Computed values

Within r2SCAN+rVV10, orthorhombic Fr2LiNbSe4 (Fddd, No. 70) is found to have a unit cell volume (64 atoms) of 2296 Å³ and a volume per atom of 35.87 Å³.

Within r2SCAN, orthorhombic RbAgPd2F6 (Pmn21, No. 31) is found to have a unit cell volume of 299.4 Å³ and a number of atoms in the cell of 20.

Zr4O4Te3S (R3) was studied in MACE-MPA-0 (machine-learned potential), where its unit cell volume (hexagonal axes) equals 625.7 Å³ and its number of formula units Z equals 3.

In2AlP3 (Cc) was studied in PET-OMAD-S (machine-learned potential), where its unit cell volume equals 566.2 Å³, its number of formula units Z equals 4 and its volume per atom equals 23.59 Å³.

Ga2AlAsSb2 (Imm2) was studied in r2SCAN, where its unit cell volume (Z = 2) equals 322.5 Å³.

tetragonal YNi2Al2 (I4/mmm, No. 139) was studied in r2SCAN, where its unit cell volume equals 161.4 Å³, its number of formula units Z equals 2 and its volume per atom equals 16.14 Å³.

orthorhombic Zr3Pt3GeSi2 (Imm2, No. 44) was studied in HSE06, where its unit cell volume (Z = 2) equals 341.8 Å³.

orthorhombic FeCoP (Pnma, No. 62) was studied in CHGNet 0.3.0 (machine-learned potential), where its unit cell volume equals 129.3 Å³ and its number of atoms in the cell equals 12.

monoclinic SrAg2SiSTe3 (Cm, No. 8) was studied in r2SCANh+SOC, where its unit cell volume equals 471.4 Å³ and its number of atoms in the cell equals 16.

Within r2SCAN, rhombohedral Sc2AsTe (R-3m, No. 166) is found to have a unit cell volume (hexagonal axes) of 275.6 Å³ and a number of atoms in the cell of 12.

tetragonal RbMgSb (P4/nmm, No. 129) was studied in r2SCAN+rVV10, where its unit cell volume (6 atoms) equals 200.6 Å³.

trigonal HfZrS2Te2 (P-3m1, No. 164) was studied in r2SCAN+rVV10, where its unit cell volume equals 158.9 Å³, its number of atoms in the cell equals 6 and its volume per atom equals 26.48 Å³.

orthorhombic V4C3 (Cmmm, No. 65) was studied in SCAN+rVV10, where its unit cell volume equals 137.1 Å³, its number of formula units Z equals 2 and its volume per atom equals 9.790 Å³.

InGa2Al3As4Bi2 (Cm) was studied in r2SCAN, where its unit cell volume equals 637.8 Å³ and its number of formula units Z equals 2.

Li2SnSTe2 (P3m1) was studied in r2SCAN-L, where its unit cell volume (6 atoms) equals 143.2 Å³.

Within PBE, Nb2TiMoS8 (Pm) is found to have a unit cell volume (Z = 1) of 230.8 Å³ and a volume per atom of 19.23 Å³.

Within PET-OMat-S (machine-learned potential), Ge3S2Se (C2/c) is found to have a unit cell volume (Z = 4) of 506.5 Å³.

Pd3Au (Fm-3m) was studied in PBE, where its unit cell volume (Z = 4) equals 256.7 Å³.

Within r2SCAN, triclinic Zn2Sn3Ta2O13 (P-1, No. 2) is found to have a unit cell volume of 468.8 Å³ and a number of atoms in the cell of 40.

monoclinic LaSc5SiSe3S2 (Cm, No. 8) was studied in PET-OMat-S (machine-learned potential), where its unit cell volume equals 507.2 Å³, its number of atoms in the cell equals 24 and its volume per atom equals 21.14 Å³.

Within PET-OMat-S (machine-learned potential), rhombohedral tin triphosphide (R-3m, No. 166) is found to have a unit cell volume (hexagonal axes) of 514.8 Å³ and a number of formula units Z of 6.

monoclinic BeAs2 (C2/c, No. 15) was studied in MACE-MPA-0 (machine-learned potential), where its unit cell volume (Z = 16) equals 934.5 Å³.

Within PBEsol, TiSe2 (P42/nmc) is found to have a unit cell volume of 123.6 Å³, a number of formula units Z of 2 and a volume per atom of 20.60 Å³.

orthorhombic Pm6HgSe4 (Cmcm, No. 63) was studied in r2SCAN+rVV10, where its unit cell volume equals 1212 Å³, its number of formula units Z equals 4 and its volume per atom equals 27.55 Å³.